Simulation summary

When tetragonal Zr3GeO8(101) covered by rhombohedral MoB2(10-14) is calculated with r²SCAN+rVV10, the minimum atom–atom distance between film and substrate is 1.40 Å and the interface dipole potential step ΔV is 1.48 eV. We ran r²SCAN+rVV10 on orthorhombic BaSiN2(010) covered by cubic ScSe(100) and found that its minimum atom–atom distance between film and substrate is 3.36 Å and its interface dipole potential step ΔV is 1.60 eV. When P21/m V2O5(001) on Fd-3m C(110) is calculated with r²SCAN+rVV10, the minimum atom–atom distance between film and substrate is 1.39 Å. When cubic CdSe(100) covered by cubic InP(100), fit 4 is calculated with r²SCAN+rVV10, the d_min across the interface is 2.52 Å. When tetragonal SnO2(101) covered by trigonal GeO2(10-10) is calculated with r²SCAN+rVV10, the minimum atom–atom distance between film and substrate is 1.81 Å and the interface dipole potential step ΔV is 2.01 eV. We ran r²SCAN+rVV10 on trigonal SnS2(0001) covered by cubic YPt3(111) and found that its minimum atom–atom distance between film and substrate is 2.33 Å and its interface dipole potential step ΔV is -1.10 eV. When zircon-type ZrSiO4(100) covered by orthorhombic Cu2GeTe3(010) is calculated with r²SCAN+rVV10, the minimum atom–atom distance between film and substrate is 2.00 Å and the interface dipole potential step ΔV is -0.33 eV. When hexagonal CuAlO2(10-10) covered by hexagonal WN(10-12) is calculated with r²SCAN+rVV10, the minimum atom–atom distance between film and substrate is 1.98 Å and the interface dipole potential step ΔV is 0.729 eV.